[HSE06] Ag3 Cu1 (Pmmn, #59): formation energy from the elements = 0.06 eV/atom